{"formula": "PuRb4Se8U3", "sg": "No. 166", "xc": "r2SCAN+rVV10", "spin polarisation of current [%]": 100}
{"formula": "Ti3GaO", "sg": "Cmcm", "xc": "isotropic Eliashberg theory in r2SCAN", "superconducting temperature by isotropic Eliashberg theory in r2SCAN, with any correction for spin-orbit coupling [K]": 2.5}
{"formula": "Ni2TcU", "sg": "No. 123", "xc": "r2SCAN", "quadrupole coupling size (Ni) [MHz]": 19.4, "highest NQR line (Ni) [MHz]": 9.78}
{"formula": "F-43m AlP(110) on a F-43m ZnSe(110) substrate", "xc": "r2SCAN+rVV10 with HSE06 band edges", "valence offset (film less substrate) [eV]": -0.195, "conduction offset (film less substrate) [eV]": -0.271}
{"formula": "Ag6La2Zn3", "sg": "No. 189", "xc": "r2SCAN", "absorption of a small sphere in water (400 to 700 nm) [μm²/μm³]": 25, "absorption of a small sphere in water (700 to 1350 nm) [μm²/μm³]": 4.1}
{"formula": "Pt4RhTa", "sg": "No. 12", "xc": "r2SCAN", "shear modulus [GPa]": 106, "Young's modulus [GPa]": 283, "Poisson ratio": 0.33, "density [g/cm³]": 19.3, "hydrostatic bulk modulus [GPa]": 280, "universal anisotropy index": 0.49}
{"formula": "bismuthinite (Bi2S3)", "sg": "Pnma", "case": "Cl on S's site, site 4c at 0.21 0.25 0.31, in the growth that favours it most", "xc": "r2SCAN+rVV10 with HSE06 band edges", "remark": "further charges may be stable", "formation energy with Fermi level at valence band top (charge +1) [eV]": -1.37}
{"formula": "AsGaS3Se", "sg": "No. 1", "case": "at 300 K", "xc": "r2SCAN+rVV10", "lattice thermal conductivity (a) [W/(m K)]": 3.2, "lattice thermal conductivity (b) [W/(m K)]": 3.3, "lattice thermal conductivity (c) [W/(m K)]": 4.3}
{"formula": "Ag2AsS3", "sg": "Imm2", "case": "-3% biaxial strain in the (100) plane", "xc": "PET-OMat-S (machine-learned potential)", "lowest optical phonon at the zone centre (negative if imaginary) [cm⁻¹]": 41.08}
{"formula": "NbPd8Ti2", "sg": "No. 12", "xc": "r2SCAN", "energy of formation [eV/atom]": -0.54}
{"formula": "Ba2NdBiO6", "sg": "C2/m", "xc": "r2SCAN", "volume [Å³/atom]": 16.7}
{"formula": "As2LaNi2Sr", "sg": "No. 164", "xc": "r2SCAN", "electrons per atom (filled shells, La 5d)": 2.1, "electrons per atom (filled shells, La 4f)": 0.2, "band centre from the Fermi level (filled shells, La 4f) [eV]": -1.60, "electrons per atom (filled shells, Ni 3d)": 9.0, "band centre from the Fermi level (filled shells, Ni 3d) [eV]": -1.46, "electrons per atom (filled shells, As 4s)": 1.6}
{"formula": "Ga3Sr2", "sg": "No. 15", "xc": "HSE06", "density of states within about 0.4 eV of the Fermi level [states/eV per atom]": 0.458}
{"formula": "Ca2PtP", "sg": "Amm2", "xc": "PBEsol", "phonon-limited resistivity at 300 K [μΩ cm]": 66.4}
{"formula": "O6PuScSr2", "sg": "No. 14", "xc": "HSE06", "computed least direct gap [eV]": 2.84}
{"formula": "LiCuAl2O4", "sg": "P-3m1", "xc": "HSE06", "computed band gap [eV]": 4.07}
{"formula": "Ag4La3Si4", "sg": "No. 71", "xc": "r2SCAN", "interband ε2 (0.5 eV)": 26, "interband ε2 (0.75 eV)": 17, "interband ε2 (1 eV)": 14, "interband ε2 (1.25 eV)": 17, "interband ε2 (1.5 eV)": 18, "interband ε2 (2 eV)": 17}
{"formula": "BiCu2O6V", "sg": "No. 2", "xc": "r2SCAN+U", "volume [Å³/atom]": 12.8}
{"formula": "Co8InZr3", "sg": "No. 156", "xc": "r2SCAN", "log moment slope with log volume": 1.44, "hydrostatic bulk modulus [GPa]": 153}
{"formula": "BiLiS2", "sg": "No. 166", "xc": "the Wannier-Mott model (on r2SCAN's masses and permittivity)", "remark": "by the Wannier-Mott model", "computed binding energy of the exciton that the optical gap counts [eV]": 0.05}
{"formula": "BrClO2Tl2", "sg": "No. 25", "xc": "SCAN+rVV10", "hole mass (harmonic mean over directions) [m_e]": 1.634}
{"formula": "CuH6Na2Rh", "sg": "No. 164", "xc": "r2SCAN shifted to the HSE06 gap", "refractive index at 589 nm (across c)": 2.01, "refractive index at 589 nm (along c)": 2.83}
{"formula": "Cr2P", "sg": "P-62m", "xc": "r2SCAN", "colour CIELAB (L*)": 74, "colour CIELAB (a*)": -3, "colour CIELAB (b*)": 0.00, "colour CIELAB (C*)": 3}
{"formula": "ordered Hf0.5Zr0.5O2", "sg": "No. 7", "case": "Al_Zr–Mg_Hf center, an ordered alloy", "xc": "PBE0", "remark": "the host may rearrange around Al_Zr–Mg_Hf(0); Al_Zr–Mg_Hf can rearrange into a lower defect; the host may rearrange around Mg_Hf(0)", "binding energy (positive if they attract) (Al_Zr(0) + Mg_Hf(0) → Al_Zr–Mg_Hf(0)) [eV]": 1.33}
{"formula": "wurtzite TeZn", "case": "V_Zn", "xc": "r2SCAN+rVV10 with HSE06 band edges", "unpaired electrons (charge -1)": 1, "unpaired electrons (charge -2)": 0.00}
{"formula": "TaNiCo4", "sg": "F-43m", "xc": "optB88-vdW", "net moment [μB/atom]": 0.63}
{"formula": "Y2C", "sg": "P63/mmc", "xc": "r2SCAN", "resistivity times mean free path along worst axis [×10⁻¹⁶ Ω m²]": 43.0, "spin polarisation of current [%]": -3}
{"formula": "Fe3O8Te", "sg": "No. 3", "xc": "r2SCAN+U", "volume [Å³/atom]": 10.4}
{"formula": "monolayer PtSe2 on Sb(0001)", "xc": "r2SCAN+rVV10 with HSE06 band edges", "remark": "this method failed a lab check: a barrier's change between two contacts, against spectra", "electron barrier [eV]": 0.414, "hole barrier [eV]": 1.33}
{"formula": "AuBi", "sg": "No. 63", "case": "(111) surface", "xc": "RPBE", "adsorption energy of H by RPBE [eV]": 0.37}
{"formula": "YAs on AlGaAs2(001)", "xc": "r2SCAN", "interface energy [J/m²]": 0.887}
{"formula": "PbPd8Sn3", "sg": "No. 6", "case": "-2% uniaxial strain along [100]", "xc": "PBEsol", "volume [Å³/atom]": 16.6}